Simulation summary

[r2SCAN] orthorhombic BaO2Zn (Cmcm), at 300 kelvin: phononic part of the thermal conductivity for heat flow along the crystallographic a axis = 6.1 W/m-K, b-axis lattice thermal conductivity = 3.9 W/m-K, c-axis lattice thermal conductivity = 4.8 W/m-K
[r2SCAN] M'-type O4TaTm, at 300 kelvin: κ_lat = 6.0 W/m-K, lattice thermal conductivity without isotope scattering = 6.0 W/m-K, lattice thermal conductivity at a crystallite size of 100 nm = 4.4 W/m-K, phonon thermal diffusivity = 2.3 mm²/s, heat capacity at constant volume (C_v) = 2.65 MJ/(m³ K), mode-heat-capacity-weighted average anharmonic linewidth as a percentage of frequency = 2.1